DFT results

amorphous 26.7Al₂O₃·34.2HfO₂·28.8SrO·10.3Y₂O₃ / r2SCAN+rVV10 (remark: a learned potential made the glass) / lattice vibrational entropy at 300 K 2.33 k_B per atom / zero-point energy per atom 71.7 meV atom⁻¹
a-Ge₅₀S₅₀ / r2SCAN+rVV10 (remark: a learned potential made the glass) / lattice vibrational entropy at 300 K 3.98 k_B per atom / zero-point energy per atom 36.0 meV atom⁻¹
amorphous Co₇₅Mo₈Ga₅B₁₂ alloy / r2SCAN (remark: a learned potential made the glass; some cells are partly ordered) / lattice vibrational entropy at 300 K 3.34 k_B per atom / zero-point energy per atom 42.4 meV atom⁻¹
a-Si₀.₅₆Zr₀.₂₄Al₀.₂O₀.₇₆N₀.₇₆ / r2SCAN+rVV10 (remark: a learned potential made the glass) / lattice vibrational entropy at 300 K 1.62 k_B per atom / zero-point energy per atom 96.1 meV atom⁻¹